Simulation summary

Formula; Symmetry; Functional; Result
NbO2I2; P-1; r2SCAN+D4; "density 5.33 g/cm³; energy above competing phases 46 meV/atom"
C15 HfZn2; Fd-3m; r2SCAN+rVV10; "density 10.75 g/cm³; energy above competing phases -49 meV/atom; cohesive energy 3.65 eV/atom; states at Fermi level 0.44 per eV per atom"
RbCd4As3; P4/mmm; r2SCAN+rVV10; "density 5.96 g/cm³; cohesive energy 2.24 eV/atom"
YbGa3; Pm-3m; r²SCAN; "density 8.63 g/cm³; energy above competing phases 32 meV/atom; cohesive energy 3.12 eV/atom; states at Fermi level 0.37 per eV per atom"
ClO2F; P212121; r2SCAN+D4; "density 2.32 g/cm³; energy above competing phases -7 meV/atom"
Lu(BF4)F2; Pbca; r²SCAN; "density 4.66 g/cm³; energy above competing phases -7 meV/atom; cohesive energy 5.70 eV/atom"
NbOI2; C2; r2SCAN+rVV10; "density 5.55 g/cm³; energy above competing phases -34 meV/atom; cohesive energy 4.60 eV/atom"
Na4O(O2); C2/m; GGA-PBE; "density 2.36 g/cm³; energy above competing phases 21 meV/atom; cohesive energy 3.05 eV/atom"
NaHfON; R-3m; r2SCAN+rVV10; "density 7.75 g/cm³; energy above competing phases 46 meV/atom; cohesive energy 6.12 eV/atom"
TiVSi2; P4/mmm; GGA-PBEsol; "density 4.289 g/cm³; mean distance to the nearest neighbour 2.463 Å; lattice constant a 3.490 Å; lattice constant c 4.927 Å; mean distance from the Si site to its 6 nearest neighbours 2.466 Å"
LiCoIn2; Fm-3m; r²SCAN; "density 7.76 g/cm³; cohesive energy 2.83 eV/atom"
double perovskite Sr2FeWO6; -; r2SCAN+U; density 6.70 g/cm³
Y2Tc; I4/mcm; GGA-PBE; "density 6.14 g/cm³; energy above competing phases 104 meV/atom; cohesive energy 5.09 eV/atom; states at Fermi level 1.21 per eV per atom"
NaScO2; P63/mmc; r²SCAN; "density 3.53 g/cm³; energy above competing phases 18 meV/atom; cohesive energy 5.79 eV/atom"
Hf(CN2)2; Pbcn; r²SCAN; "density 3.80 g/cm³; energy above competing phases 25 meV/atom; cohesive energy 6.45 eV/atom"
Ba(SH)2; P-1; r2SCAN+rVV10; "density 2.96 g/cm³; cohesive energy 3.72 eV/atom"
CrTiO3; P2/m; r2SCAN+U; density 4.51 g/cm³
Rh3CuGa2; P-3m1; GGA-PBEsol; "density 10.84 g/cm³; states at Fermi level 0.47 per eV per atom"
Ca9Al; Cmcm; GGA-PBE; "density 1.64 g/cm³; energy above competing phases 30 meV/atom; cohesive energy 2.09 eV/atom; states at Fermi level 1.27 per eV per atom"
LiCo3MoO5; C2/c; r2SCAN+U; "density 6.08 g/cm³; energy above competing phases 35 meV/atom"
BiMgO(BO3); Pnma; r2SCAN+rVV10; "density 6.50 g/cm³; energy above competing phases 33 meV/atom; cohesive energy 5.46 eV/atom"
Fe4O4(P2O7); C2; GGA-PBE; "density 2.60 g/cm³; energy above competing phases 52 meV/atom; cohesive energy 5.21 eV/atom"
EuBO3; P212121; r²SCAN; "density 6.51 g/cm³; energy above competing phases 75 meV/atom; cohesive energy 6.33 eV/atom"
BaRh4P4; Cmmm; r2SCAN+rVV10; "density 5.77 g/cm³; energy above competing phases 66 meV/atom; cohesive energy 5.31 eV/atom; states at Fermi level 0.31 per eV per atom"